Simulation summary

Calculations on p-type conduction in Ag$_2$ZnSnTe$_2$S$_2$ (space group Fmm2) with r²SCAN with spin–orbit coupling (remark: The undoped crystal's own electrons and holes change the coefficient by 10 μV/K or more up to 10²⁰ per cm³ at 300 K, up to 10²⁰ at 600 K and up to 10²⁰ at 900 K, and the second set's often at heavier doping and lower temperature too. Those values hang on the overlap, and on giving electrons and holes the same relaxation time. r2SCAN can close a real gap. HSE06 gives these bands a gap of 0.24 eV) yield a thermoelectric power at 600 K and a carrier density of 1e+18 cm⁻³ of 12 uV/K, a thermoelectric power at 600 K and a carrier density of 1e+19 cm⁻³ of 28 uV/K, a thermoelectric power at 600 K and a carrier density of 1e+20 cm⁻³ of 139 uV/K and a thermoelectric power at 600 K and a carrier density of 1e+21 cm⁻³ of 91 uV/K.

Calculations on p-type conduction in Ag$_2$BO$_2$F (space group Cmcm) with HSE06 with spin–orbit coupling yield a thermoelectric power at 600 K and a carrier density of 1e+18 cm⁻³ of 736 uV/K, a thermoelectric power at 600 K and a carrier density of 1e+19 cm⁻³ of 537 uV/K, a thermoelectric power at 600 K and a carrier density of 1e+20 cm⁻³ of 339 uV/K and a thermoelectric power at 600 K and a carrier density of 1e+21 cm⁻³ of 142 uV/K.